Computed values

HgI in Pm-3m, at 0.5 GPa by RPA@r2SCAN -> relative enthalpy ΔH vs. the I4/mmm polymorph 293.9 meV atom⁻¹